First-principles data

Pt2Cu3Au3 in No. 71; DFT-r2SCAN; E_hull: 56 meV/atom; cohesive energy of the solid: 4.22 eV atom⁻¹; total DOS at the Fermi energy: 0.41 per eV per atom; Sommerfeld parameter γ from the bare DOS at EF: 7.76 mJ/(mol K²); crystal density: 16.42 g/cm3; formation enthalpy with spin-orbit coupling: -0.063 eV atom⁻¹
Rb2Pt3NpO12 in No. 166; DFT-r2SCAN; E_hull: 72 meV/atom; cohesive energy of the solid: 4.46 eV atom⁻¹; total DOS at the Fermi energy: 0.09 per eV per atom; Sommerfeld parameter γ from the bare DOS at EF: 3.8 mJ/(mol K²); crystal density: 7.22 g/cm3; formation enthalpy with spin-orbit coupling: -1.342 eV atom⁻¹
molybdenum diarsenide (MoAs2) in No. 12; DFT-r2SCAN; E_hull: 0.0 meV/atom; cohesive energy of the solid: 4.06 eV atom⁻¹; total DOS at the Fermi energy: 0.32 per eV per atom; Sommerfeld parameter γ from the bare DOS at EF: 2.22 mJ/(mol K²); crystal density: 8.02 g/cm3
Hf5CuSb3 in No. 193; DFT-r2SCAN; E_hull: 0.0 meV/atom; cohesive energy of the solid: 5.36 eV atom⁻¹; total DOS at the Fermi energy: 0.42 per eV per atom; Sommerfeld parameter γ from the bare DOS at EF: 8.82 mJ/(mol K²); crystal density: 12.16 g/cm3; formation enthalpy with spin-orbit coupling: -0.548 eV atom⁻¹
CaScAu4 in No. 123; DFT-r2SCAN; E_hull: 68 meV/atom; cohesive energy of the solid: 4.05 eV atom⁻¹; total DOS at the Fermi energy: 0.45 per eV per atom; Sommerfeld parameter γ from the bare DOS at EF: 6.36 mJ/(mol K²); crystal density: 12.27 g/cm3; formation enthalpy with spin-orbit coupling: -0.751 eV atom⁻¹
Ti4RhPd3 in No. 123; DFT-r2SCAN; E_hull: 31 meV/atom; cohesive energy of the solid: 5.16 eV atom⁻¹; total DOS at the Fermi energy: 0.85 per eV per atom; Sommerfeld parameter γ from the bare DOS at EF: 16.08 mJ/(mol K²); crystal density: 8.33 g/cm3
Hf3Pd4Ge2Si2 in No. 71; DFT-r2SCAN; E_hull: 53 meV/atom; cohesive energy of the solid: 5.57 eV atom⁻¹; total DOS at the Fermi energy: 0.19 per eV per atom; Sommerfeld parameter γ from the bare DOS at EF: 4.8 mJ/(mol K²); crystal density: 10.79 g/cm3; formation enthalpy with spin-orbit coupling: -0.790 eV atom⁻¹
Pd2AuZn in No. 123; DFT-r2SCAN; E_hull: 0.0 meV/atom; cohesive energy of the solid: 3.68 eV atom⁻¹; total DOS at the Fermi energy: 0.24 per eV per atom; Sommerfeld parameter γ from the bare DOS at EF: 2.28 mJ/(mol K²); crystal density: 13.1 g/cm3; formation enthalpy with spin-orbit coupling: -0.400 eV atom⁻¹
dizirconium silicide (Zr2Si) in No. 139; DFT-r2SCAN; E_hull: 99 meV/atom; cohesive energy of the solid: 6.08 eV atom⁻¹; total DOS at the Fermi energy: 0.54 per eV per atom; Sommerfeld parameter γ from the bare DOS at EF: 3.84 mJ/(mol K²); crystal density: 5.98 g/cm3 [measured: Zr2Si (Al2Cu type, I4/mcm): density = 6.04 g/cm³]
Hf2PdAl in No. 129; DFT-r2SCAN; E_hull: 77 meV/atom; cohesive energy of the solid: 5.63 eV atom⁻¹; total DOS at the Fermi energy: 0.57 per eV per atom; Sommerfeld parameter γ from the bare DOS at EF: 5.40 mJ/(mol K²); crystal density: 11.04 g/cm3; formation enthalpy with spin-orbit coupling: -0.530 eV atom⁻¹
Sc8IrAu2 in C2/m; DFT-r2SCAN; E_hull: 10 meV/atom; cohesive energy of the solid: 4.83 eV atom⁻¹; total DOS at the Fermi energy: 0.36 per eV per atom; Sommerfeld parameter γ from the bare DOS at EF: 9.2 mJ/(mol K²); crystal density: 6.75 g/cm3; formation enthalpy with spin-orbit coupling: -0.656 eV atom⁻¹
MgTi2Pd8 in C2/m; DFT-r2SCAN; E_hull: 80 meV/atom; cohesive energy of the solid: 4.55 eV atom⁻¹; total DOS at the Fermi energy: 0.62 per eV per atom; Sommerfeld parameter γ from the bare DOS at EF: 16.2 mJ/(mol K²); crystal density: 9.66 g/cm3